Calculations on Sc7AlN8 (space group C2/m) with PET-OMat-S (machine-learned potential) yield a unit-cell volume (32 atoms) of 357.9 Å³. Calculations on ScIn₃N₄ (space group No. 8) with SevenNet-l3i5 (machine-learned potential) yield a unit-cell volume of 502.7 Å³, a number of atoms in the cell of 32 and a volume per atom of 15.71 Å³. Calculations on Cd₂Al₃GaS₈ (space group No. 5) with HSE06 yield a unit-cell volume (28 atoms) of 640.8 Å³. Calculations on Ba₂SrTa₂O₈ (space group No. 166) with PET-OMat-S+D3(BJ) (machine-learned potential) yield a unit-cell volume (hexagonal axes, 39 atoms) of 674.4 Å³.